DFT results

C18H10Cd2N4O12 (C2/m) by r2SCAN+rVV10 (remark: elastically unstable) -> stiffness coefficient c11 38.6 GPa, stiffness coefficient c12 7.7 GPa, stiffness coefficient c13 13.6 GPa, stiffness coefficient c22 99.8 GPa, stiffness coefficient c23 43.8 GPa, stiffness coefficient c33 85.4 GPa
Ga2Sr2SiO7 (P21) by r²SCAN -> stiffness coefficient c11 150 GPa, stiffness coefficient c12 59.5 GPa, stiffness coefficient c13 58.8 GPa, stiffness coefficient c22 179 GPa, stiffness coefficient c23 78.2 GPa, stiffness coefficient c33 176 GPa
Y2CoNi3As4 (P-4m2) by r²SCAN -> stiffness coefficient c11 185 GPa, stiffness coefficient c12 92.0 GPa, stiffness coefficient c13 107 GPa, stiffness coefficient c33 203 GPa, stiffness coefficient c44 66.3 GPa, stiffness coefficient c66 53.8 GPa
Fe-Rh compound FeRh5 (Cmmm) by r²SCAN -> stiffness coefficient c44 171 GPa, stiffness coefficient c55 171 GPa, stiffness coefficient c66 175 GPa
silver niobium sulfide Ag3NbS4 (P-43m) by r2SCAN+rVV10 and r2SCAN -> stiffness coefficient c11 59.4 GPa, stiffness coefficient c12 10.6 GPa, stiffness coefficient c44 6.4 GPa
Sc2TaFe (Imm2) by r²SCAN -> stiffness coefficient c44 54.7 GPa, stiffness coefficient c55 65.1 GPa, stiffness coefficient c66 52.6 GPa
cobalt iron sulfide CoFeS4 (P2/m) by r²SCAN -> stiffness coefficient c44 83.2 GPa, stiffness coefficient c55 108 GPa, stiffness coefficient c66 84.3 GPa, stiffness coefficient c15 5.7 GPa, stiffness coefficient c25 7.6 GPa, stiffness coefficient c35 -16.3 GPa
MnPd9Ga2 (P4/mmm) by r²SCAN -> stiffness coefficient c11 203 GPa, stiffness coefficient c12 146 GPa, stiffness coefficient c13 162 GPa, stiffness coefficient c33 198 GPa, stiffness coefficient c44 77.1 GPa, stiffness coefficient c66 67.3 GPa
lanthanum magnesium germanide La3Mg4Ge4 (Immm) by r²SCAN -> stiffness coefficient c44 33.7 GPa, stiffness coefficient c55 43.1 GPa, stiffness coefficient c66 44.6 GPa
double perovskite TaNdSr2O6 by r²SCAN -> stiffness coefficient c46 9.6 GPa
Sr-Pd-Au compound Sr5Pd2Au2 (Cmce) by r²SCAN -> stiffness coefficient c44 18.9 GPa, stiffness coefficient c55 11.0 GPa, stiffness coefficient c66 -0.3 GPa
SrSc2O4 (strontium scandate) (C2/c) by r²SCAN -> stiffness coefficient c44 42.5 GPa, stiffness coefficient c55 64.4 GPa, stiffness coefficient c66 74.4 GPa, stiffness coefficient c15 -4.1 GPa, stiffness coefficient c25 -2.6 GPa, stiffness coefficient c35 -2.1 GPa